Computed values

CaZnCdSeO$_6$ (space group R3)
functional: MACE-MPA-0 (machine-learned potential)
remark: doubtful: the cells may differ in a second way, such as a distortion that only some of them made, so their differences needn't come from the stated change
cell volume (hexagonal axes, 30 atoms): 361.3 Å³

sodium zirconium titanium fluoride NaZr$_2$TiF$_{11}$ (space group C2/m)
functional: DFT-r2SCAN
volume of the unit cell (Z = 2): 439.8 Å³
volume per atom: 14.66 Å³

gallium aluminum boride Ga$_2$AlB$_3$ (space group P$\bar{1}$)
functional: DFT-r2SCAN
unit-cell volume (72 atoms): 905.8 Å³
volume per atom: 12.58 Å³

Cd-Cu compound Cd$_5$Cu$_3$ (space group I4mm)
functional: DFT-PBEsol
cell volume: 266.7 Å³
number of atoms in the cell: 16
volume per atom: 16.67 Å³

beryllium carbonate (BeCO$_3$) (space group C222$_1$)
functional: DFT-r2SCAN
volume of the conventional unit cell (20 atoms): 189.8 Å³

Cd$_5$SSe$_2$Te$_2$ (space group R3m)
functional: DFT (LDA)
unit cell volume (hexagonal axes): 688.4 Å³
number of atoms in the cell: 30

NaNbO$_2$(OH)$_2$ (space group Pnc2)
functional: DFT-r2SCAN
unit cell volume: 165.0 Å³
number of atoms in the cell: 16

vanadium thallium fluoride VTl$_2$F$_4$ (space group I4/mmm)
functional: DFT-PBEsol
cell volume (Z = 2): 234.2 Å³

In$_5$N$_4$As (space group I$\bar{4}$m2)
functional: DFT-PBEsol
conventional cell volume (20 atoms): 351.5 Å³

K$_2$MoO$_3$F (space group I4mm)
functional: DFT-r2SCAN
unit cell volume: 206.8 Å³
number of formula units Z: 2

zirconium iridium bismuth antimonide Zr$_2$Ir$_2$BiSb (space group P$\bar{4}$m2)
functional: B3PW91
unit-cell volume: 129.7 Å³
number of atoms in the cell: 6

LiAgZnBr4 (space group I-4)
functional: TM
unit cell volume (14 atoms): 378.0 Å³
volume per atom: 27.00 Å³

tantalum niobium nitride TaNbN (space group P3m1)
functional: PET-OMAD-S (machine-learned potential)
volume of the unit cell (3 atoms): 39.70 Å³

Mg-La-Sc compound Mg$_6$LaSc (space group P4/mmm)
functional: TPSS
volume of the conventional unit cell: 194.7 Å³
number of atoms in the cell: 8

calcium phosphide (Ca$_3$P$_2$) (space group P6$_3$/mmc)
functional: DFT-HSE06
volume of the unit cell (10 atoms): 307.6 Å³

Cu-Pt compound CuPt$_4$ (space group I4/m)
functional: DFT-r2SCAN
unit cell volume: 146.3 Å³
number of formula units Z: 2
volume per atom: 14.63 Å³

Zn-Al compound ZnAl$_3$ (space group P4/mmm)
functional: DFT-r2SCAN
unit cell volume (4 atoms): 62.37 Å³
volume per atom: 15.59 Å³

Ba2TiO4 (space group P21/c)
functional: r²SCAN+rVV10
volume of the unit cell (28 atoms): 489.2 Å³

rubidium potassium gold arsenide RbKAuAs (space group Ama2)
functional: DFT-r2SCAN
conventional cell volume: 501.0 Å³
number of formula units Z: 4

monoclinic indium niobate
functional: MACE-MPA-0 (machine-learned potential)
unit cell volume (12 atoms): 151.7 Å³

molybdenum rhenium selenide MoReSe$_4$ (space group P$\bar{6}$m2)
functional: PBE+D3(BJ)
volume of the unit cell (Z = 1): 116.4 Å³

Y3Ni3In (space group Cmcm)
functional: DFT-r2SCAN
unit-cell volume: 560.6 Å³
number of atoms in the cell: 28

K$_3$TaNb$_2$O$_6$(BO$_3$)$_2$ (space group Cm)
functional: DFT-r2SCAN
unit cell volume (Z = 2): 527.2 Å³

CuAl2(P2O7)2 (space group P21/c)
functional: r²SCAN+U
volume of the conventional unit cell: 498.5 Å³
number of atoms in the cell: 42
volume per atom: 11.87 Å³

silicon ditelluride (SiTe$_2$) (space group I$\bar{4}$2d)
functional: DFT-PBEsol
remark: doubtful: it relaxed to a cell whose proportions differ from the given one's by over 8%
unit cell volume (Z = 4): 384.5 Å³

Cs2RhF6 (space group P-3m1)
functional: SevenNet-l3i5 (machine-learned potential)
volume of the unit cell (Z = 1): 180.1 Å³

LaSc$_2$S$_4$Cl (space group P4/mmm)
functional: DFT-PBE
cell volume V: 230.8 Å³
number of formula units Z: 1

cesium palladium selenide Cs$_2$PdSe$_4$ (space group I$\bar{4}$2d)
functional: r²SCAN+rVV10
volume of the unit cell (28 atoms): 928.5 Å³

silver manganese vanadium oxide Ag$_2$MnV$_3$O$_8$ (space group R3m)
functional: SevenNet-0 (machine-learned potential)
remark: not the ground state
volume of the unit cell (hexagonal axes): 532.6 Å³
number of atoms in the cell: 42

Rh-In-Al compound Rh$_5$InAl$_4$ (space group P4/mmm)
functional: PET-OMat-S (machine-learned potential)
unit cell volume: 142.3 Å³
number of atoms in the cell: 10
volume per atom: 14.23 Å³

tin oxide Sn$_6$O (space group P$\bar{3}$1c)
functional: MACE-MPA-0 (machine-learned potential)
volume of the conventional unit cell: 334.3 Å³
number of formula units Z: 2
volume per atom: 23.88 Å³

In$_7$P$_3$As$_3$Sb (space group Imm2)
functional: PET-OMAD-S (machine-learned potential)
unit cell volume (Z = 2): 778.6 Å³
volume per atom: 27.81 Å³